First-principles data

r2SCAN+rVV10 gives Cs3YAc2Se6 (C2/m) a calculated E_g^dir (with SOC) of 2.58 eV.
r2SCAN+rVV10 gives NaInTe2 (I4/mcm) a calculated E_g^dir (with SOC) of 1.11 eV.
r2SCAN+rVV10 predicts that KNaPb2Br6 (R3) has a calculated E_g^dir (with SOC) of 2.10 eV.
r2SCAN+rVV10 gives Cs3K2AuSb2 (R-3m) a calculated E_g^dir (with SOC) of 1.38 eV.
r2SCAN+rVV10 gives ordered SnI1.5Cl0.5 (C2/m) a calculated E_g^dir (with SOC) of 2.09 eV.
DFT-r2SCAN gives Na2Sb(SO4)F3 (Cmce) a calculated E_g^dir (with SOC) of 5.11 eV.
r2SCAN+rVV10 predicts that BaSbSe2F (P4/nmm) has a calculated E_g^dir (with SOC) of 0.06 eV.
DFT-r2SCAN gives Y3AgSnSe7 (P63) a calculated E_g^dir (with SOC) of 1.41 eV.
r2SCAN+rVV10 predicts that Tl2Sc2ZrSe6 (C2/m) has a calculated E_g^dir (with SOC) of 1.45 eV.
r2SCAN+rVV10 gives Pb3Bi2Se2S4 (R-3m) a calculated E_g^dir (with SOC) of 0.15 eV.
DFT-r2SCAN predicts that Sr2ZnTe2F2 (P-4m2) has a calculated E_g^dir (with SOC) of 2.07 eV.
DFT-r2SCAN predicts that AcAgMo2O8 (P-3m1) has a calculated E_g^dir (with SOC) of 3.56 eV.
DFT-r2SCAN predicts that SrPtF6 (R-3m) has a calculated E_g^dir (with SOC) of 2.87 eV.
DFT-r2SCAN predicts that HgAs2O6 (P-31m) has a calculated E_g^dir (with SOC) of 2.16 eV.
r2SCAN+rVV10 predicts that Cs3K2TlBr6 (C2/m) has a calculated E_g^dir (with SOC) of 3.89 eV.
r2SCAN+rVV10 gives Rb2SrCd2Te4 (C2/m) a calculated E_g^dir (with SOC) of 1.59 eV.
DFT-r2SCAN predicts that Ac5As2O10Cl (C2/m) has a calculated E_g^dir (with SOC) of 3.94 eV.
r2SCAN+rVV10 gives CsNaThBr6 (P-31c) a calculated E_g^dir (with SOC) of 4.39 eV.
DFT-r2SCAN predicts that Rb2CeTeO6 (Fm-3m) has a calculated E_g^dir (with SOC) of 1.68 eV.
DFT-r2SCAN predicts that PtTiO4 (I41md) has a calculated E_g^dir (with SOC) of 1.08 eV.